DFT results

compound, space group, functional, remark, result
trigonal Re2NiO8, No. 164, SCAN+rVV10, -, unit cell volume (Z = 1) 164.7 Å³; volume per atom 14.97 Å³
rhombohedral Ag6Zr2Sc, No. 166, r2SCAN, -, unit cell volume (hexagonal axes) 507.3 Å³; number of atoms in the cell 27
tetragonal TiSnSr2O6, No. 123, PBE, -, unit cell volume 130.9 Å³; number of formula units Z 1
CuSnO2, P4mm, LDA, doubtful: it relaxed to a cell whose proportions differ from the given one's by over 8%, conventional cell volume 54.64 Å³; number of formula units Z 1
rhombohedral AgRb5P2, No. 166, r2SCAN, -, "unit cell volume (hexagonal axes, Z = 3) 821.0 Å³"
Hf3Ta2N5, C2/m, PBEsol, -, cell volume V 219.4 Å³; number of formula units Z 2; volume per atom 10.97 Å³
Cu3Au-type Pt3V, -, LDA, -, unit cell volume (Z = 1) 56.74 Å³
Rb2BaPtO4, I-4m2, PBEsol, -, conventional cell volume (16 atoms) 291.0 Å³